Computed values

crystal	space group	theory	result
Ir3GaC	Pm-3m, no. 221	BLYP	unit cell volume (Z = 1) 72.74 Å³
NiAg3In2	P2/m	r²SCAN+rVV10	unit cell volume (Z = 1) 103.3 Å³; volume per atom 17.22 Å³